MgHgSi2As4 in C2, No. 5 by PET-OMAD-S (machine-learned potential) -> unit cell volume 377.0 Å³, number of formula units Z 2
Cs2AgMoCl6 in Fm-3m, No. 225 by r2SCAN+rVV10 -> cell volume V (40 atoms) 1092 Å³, volume per atom 27.31 Å³
MgAl3ZrN5 in R3m, No. 160 by r²SCAN -> unit cell volume (hexagonal axes) 679.8 Å³, number of formula units Z 6
ScPdAl3 in Pnma, No. 62 by r²SCAN -> conventional cell volume (20 atoms) 351.8 Å³
Cs2Ag3HfF12 in R-3m, No. 166 by r²SCAN -> cell volume (hexagonal axes, 54 atoms) 1038 Å³
EuMn2P2 in P-3m1, No. 164 by r²SCAN -> unit-cell volume (5 atoms) 91.01 Å³, volume per atom 18.20 Å³
Al6P2As3Sb in Cm, No. 8 by PET-MAD-S 1.6 (machine-learned potential) -> cell volume V (24 atoms) 555.3 Å³
Ir2ZnGa in Cmmm by r2SCAN+SOC -> unit cell volume (8 atoms) 109.1 Å³, volume per atom 13.64 Å³